Simulation summary

crystal  symmetry  functional  percent change of axes for 1 percent of volume (a)  percent change of axes for 1 percent of volume (b)  percent change of axes for 1 percent of volume (c)
RbLi(BH4)2  Cmc21, No. 36  r2SCAN meta-GGA  0.21  0.50  0.29